First-principles data

monoclinic In3Te4Br (C2, monoclinic) by DFT-HSE06 → calculated least direct gap 1.60 eV
monoclinic In4Sn (C2/m, monoclinic) by DFT-r2SCAN → interband ε2 (3 eV) 5.8, interband ε2 (5 eV) 1.1
Zr3Ni3Sb4 (I-43d) by DFT-r2SCAN → elastic constant (C11) 230 GPa, elastic constant (C12) 78.2 GPa, elastic constant (C44) 65.0 GPa
Fm-3m NbN(100) on Cmcm CaPtO3(011) by r²SCAN+rVV10 with HSE06 band edges (remark: this method failed a lab check: a barrier's change between two metals on one substrate) → electron barrier 1.23 eV, hole barrier 1.87 eV
MgRh2Al2 (P4/mbm) by DFT-r2SCAN → bulk modulus 154 GPa
orthorhombic Rh2InP (Pmmn, orthorhombic) by DFT-r2SCAN → electrons per atom (filled shells, Rh 4d) 8.2, band centre from the Fermi level (filled shells, Rh 4d) -3.22 eV, electrons per atom (filled shells, In 5s) 1.2, band centre from the Fermi level (filled shells, In 5s) -5.83 eV, electrons per atom (filled shells, In 5p) 1.9, band centre from the Fermi level (filled shells, In 5p) -3.34 eV
rhombohedral In2Al2PAs3 (R3m, rhombohedral) by DFT-r2SCAN → lowest optical phonon at the zone centre (negative if imaginary) 45.03 cm⁻¹
Tm5Mg24 (I-43m) by DFT-r2SCAN (remark: metallic, and in good metals electrons carry most of the heat) → bulk over shear modulus 1.77, longitudinal sound speed 4.69 km/s, transverse sound speed 2.66 km/s, mean sound speed 2.96 km/s, Debye temperature 306 K, minimum lattice thermal conductivity 0.67 W/(m K)
monoclinic Ba3AuIn3 (C2/m, monoclinic) by DFT-r2SCAN → states at Fermi level with spin-orbit coupling 0.64 per eV per atom
Ba3UTe7 (Imm2) by r²SCAN+rVV10 → states at the Fermi level 0.043 per eV per atom
BaGaSn (P-6m2) by DFT-r2SCAN → interband ε2 (0.5 eV) 0.20, interband ε2 (0.75 eV) 11, interband ε2 (1 eV) 16, interband ε2 (1.25 eV) 10, interband ε2 (1.5 eV) 11, interband ε2 (2 eV) 19
B1 SrO, Gd_{Sr} by DFT-HSE06 (remark: further charges may be stable; 4f levels left out) → transition level above valence band (+1/0) 4.77 eV, transition level below conduction band (+1/0) 0.02 eV